Calculated properties

ZrPtGe(001) (Pnma) on top of BAs(111)B (F-43m) | r²SCAN+rVV10 | shortest film–substrate distance: 2.15 Å | interface dipole: -0.72 eV
Co2MnSi(110) (Fm-3m) on top of SiC2N4(110) (Pn-3m) | r²SCAN+rVV10 | shortest film–substrate distance: 1.93 Å | interface dipole: 0.635 eV
ZrH2(112) (I4/mmm) on top of TlBr(110) (Pm-3m) | r²SCAN+rVV10 | shortest film–substrate distance: 2.66 Å
TaB2(10-11) (P6/mmm) on top of TbVO4(110) (I4_1/amd) | r²SCAN+rVV10 | shortest film–substrate distance: 2.05 Å | interface dipole: -0.23 eV
Fm-3m Co2MnSi(110) on F-43m ZnSe(110) | r²SCAN+rVV10 | shortest film–substrate distance: 2.37 Å | interface dipole: 0.79 eV
Co2MnSn(111) (Fm-3m) on top of Ac2O3(0001) (P-3m1) | r²SCAN+rVV10 | shortest film–substrate distance: 1.84 Å | interface dipole: 1.67 eV
SiC2N4(110) (Pn-3m) on top of KErTe2(10-14) (R-3m) | r²SCAN+rVV10 | shortest film–substrate distance: 2.24 Å
Zr(0001) (P6_3/mmc) on top of Li2Se(111) (Fm-3m) | r²SCAN+rVV10 | shortest film–substrate distance: 2.77 Å | interface dipole: 2.54 eV
P-3m1 BaMg2Bi2(0001) on Fd-3m C(111) | r²SCAN+rVV10 | shortest film–substrate distance: 2.22 Å
YPd3(111) (Pm-3m) on top of Na2O(111) (Fm-3m) | r²SCAN+rVV10 | shortest film–substrate distance: 2.10 Å | interface dipole: 2.35 eV
Ir(110) (Fm-3m) on top of InS(100) (Pnnm) | r²SCAN+rVV10 | shortest film–substrate distance: 2.23 Å | interface dipole: -0.635 eV
V6Si5(010) (Ibam) on top of AlN(10-10) (P6_3mc) | r²SCAN+rVV10 | shortest film–substrate distance: 1.83 Å | interface dipole: 1.01 eV